Calculations on CsSnH (cesium tin hydride) (Ama2) with HSE yield a theoretical minimum direct band gap of 1.138 eV, a hole effective mass (harmonic mean over directions) of 1.934 m₀, an arithmetic mean of the Voigt and Reuss shear moduli of 6.18 GPa, a Hill-averaged Young's modulus of 15.87 GPa, a polycrystalline Poisson's ratio ν (Hill average) of 0.285 and a longitudinal sound velocity v_l (polycrystalline) of 2.256 km s⁻¹.
Calculations on Fm-3m Li2S(110) on Immm LiC(101) with r²SCAN+rVV10 yield a separation work of 0.400 J/m^2, a minimum distance across the interface d_min of 2.35 Å and an interfacial dipole of 1.04 eV.
With r²SCAN, we obtain for Y3SiS2 (P-3m1) a 4d-projected electron count per Y site in the occupied bands of 2.0, a 3p-projected electron count per Si site in the occupied bands of 3.2, a Si 3p-band center vs. E_F (occupied states) of -1.65 eV, a 3p-projected electron count per S site in the occupied bands of 4.7 and a S 3p-band center vs. E_F (occupied states) of -5.16 eV.
Calculations on C18H42O2OsP2 (P-1) with r²SCAN+rVV10 yield a single-crystal elastic constant C45 of -0.8 GPa, a single-crystal elastic constant C46 of -0.5 GPa and a single-crystal elastic constant C56 of -0.1 GPa.
Calculations on SiGe3C4 (Amm2) with GFN1-xTB (tight binding) yield a mean atomic volume of 12.7 Å³ per atom.
With r²SCAN shifted to the HSE06 gap, we obtain for EuLi2GeO2S2 (C2) a long-wavelength refractive index of 2.01, an optical dielectric constant of 4.06, an index of refraction at 589 nm of 2.10, a Δn(λ → ∞) of 0.078, a birefringence at a wavelength of 589 nm of 0.079 and an Abbe value of 12.
With r²SCAN, we obtain for the Y-Fe-In compound Y4FeIn (C2/c) a 4d-projected electron count per Y site in the occupied bands of 2.1, an Y 4d-band center vs. E_F (occupied states) of -1.34 eV, a 3d-projected electron count per Fe site in the occupied bands of 6.7, a Fe 3d-band center vs. E_F (occupied states) of -2.37 eV, a 5s-projected electron count per In site in the occupied bands of 1.2 and an In 5s-band center vs. E_F (occupied states) of -5.64 eV.
With r²SCAN+rVV10, we obtain for Os(0001) on top of TiSi2(010) (C54 structure) (remark: this method failed its lab check) an ideal work of separation (W_sep) of 4.21 J/m^2, a work of adhesion (lesser of the work of separation and twice the metal surface energy) of 4.21 J/m^2 and an equilibrium contact angle of 81 deg.